With HSE06+SOC, we obtain for holes in GaF3 in #63 (remark: The holes are so heavy that they may hop rather than move in bands, which the calculation assumes) a 300 K Seebeck coefficient when doped to 1e+18 carriers per cubic centimeter of 761 μV K⁻¹, a 300 K Seebeck coefficient when doped to 1e+19 carriers per cubic centimeter of 563 μV K⁻¹, a 300 K Seebeck coefficient when doped to 1e+20 carriers per cubic centimeter of 365 μV K⁻¹ and a 300 K Seebeck coefficient when doped to 1e+21 carriers per cubic centimeter of 174 μV K⁻¹. Calculations on n-type conduction in Ag2GeTe2S in #36 with HSE06+SOC yield a 300 K Seebeck coefficient when doped to 1e+18 carriers per cubic centimeter of -245 μV K⁻¹, a 300 K Seebeck coefficient when doped to 1e+19 carriers per cubic centimeter of -90 μV K⁻¹, a 300 K Seebeck coefficient when doped to 1e+20 carriers per cubic centimeter of -71 μV K⁻¹ and a 300 K Seebeck coefficient when doped to 1e+21 carriers per cubic centimeter of -45 μV K⁻¹. With r2SCAN+SOC, we obtain for electrons in perovskite BaZrS3 in Pnma a 300 K Seebeck coefficient when doped to 1e+18 carriers per cubic centimeter of -489 μV K⁻¹, a 300 K Seebeck coefficient when doped to 1e+19 carriers per cubic centimeter of -308 μV K⁻¹, a 300 K Seebeck coefficient when doped to 1e+20 carriers per cubic centimeter of -167 μV K⁻¹ and a 300 K Seebeck coefficient when doped to 1e+21 carriers per cubic centimeter of -44 μV K⁻¹. With HSE06+SOC, we obtain for n-type conduction in Bi2SiO5 in #15 a 300 K Seebeck coefficient when doped to 1e+18 carriers per cubic centimeter of -592 μV K⁻¹, a 300 K Seebeck coefficient when doped to 1e+19 carriers per cubic centimeter of -394 μV K⁻¹, a 300 K Seebeck coefficient when doped to 1e+20 carriers per cubic centimeter of -205 μV K⁻¹ and a 300 K Seebeck coefficient when doped to 1e+21 carriers per cubic centimeter of -54 μV K⁻¹.